Calculated properties

## ZrAu$_3$ (Pmmn)
r2SCAN+rVV10 results
volume of the conventional unit cell: 144.1 Å³
number of atoms in the cell: 8

## rock salt potassium bromide (Fm-3m)
DFT-LDA results
unit-cell volume: 258.5 Å³
number of formula units Z: 4

## MnNi4Be2Ga (P4/mmm)
DFT (r2SCAN) results
unit-cell volume: 84.48 Å³
number of formula units Z: 1

## AgCaP (P-62m)
PET-OMAD-S+D3(BJ) (machine-learned potential) results
volume of the conventional unit cell: 163.7 Å³
number of atoms in the cell: 9